Simulation summary

OFR2 gives TiOsFeAl (space group F-43m) a conventional cell volume (16 atoms) of 210.4 Å³. PET-OMat-S (machine-learned potential) predicts that antiperovskite AlLa₃C has a conventional cell volume of 140.5 Å³ and a number of atoms in the cell of 5. HSE12 predicts that HfScMg (space group P3m1, #156) has a conventional cell volume of 70.91 Å³ and a number of formula units Z of 1. PET-MAD-S 1.6 (machine-learned potential) predicts that zinc-blende CuCl (space group F-43m, #216) has a conventional cell volume (8 atoms) of 153.0 Å³. r²SCAN predicts that TaHfLuN₄ (space group P2₁, #4) has a conventional cell volume (Z = 2) of 167.4 Å³. HSE gives Rh₄Ba₂Ge₂AsP (space group Amm2, #38) a conventional cell volume of 420.0 Å³ and a number of formula units Z of 2. r²SCAN+rVV10 predicts that ScSb (space group F-43m, #216) has a conventional cell volume of 282.6 Å³, a number of formula units Z of 4 and a volume per atom of 35.32 Å³. GGA-PBEsol predicts that La3Rh3Sn2Sb (space group Amm2) has a conventional cell volume of 400.0 Å³ and a number of atoms in the cell of 18. r²SCAN gives Cu₂GeSe₃ (space group C2, #5) a conventional cell volume of 785.5 Å³ and a number of atoms in the cell of 36. GGA-PBEsol gives Ni₂PBr (space group P3m1, #156) a conventional cell volume of 68.42 Å³ and a number of atoms in the cell of 4. PET-OMat-S (machine-learned potential) gives ScCrMo4 (space group C2/m) a conventional cell volume of 188.8 Å³ and a number of formula units Z of 2. BLYP gives Na2MnGe2Se6 (space group I4/mcm) a conventional cell volume (Z = 4) of 1335 Å³. r²SCAN predicts that Al₂ZnCu₃ (space group P4/mmm, #123) has a conventional cell volume of 76.33 Å³ and a number of atoms in the cell of 6. r²SCAN predicts that Pd₃Ru (space group Pm-3m, #221) has a conventional cell volume (4 atoms) of 58.28 Å³. r²SCAN gives Tc₂Y₅O₁₂ (space group C2/m, #12) a conventional cell volume (38 atoms) of 495.5 Å³. GGA-PBEsol gives In₂NiCo (space group P4/mmm, #123) a conventional cell volume of 59.09 Å³ and a number of atoms in the cell of 4.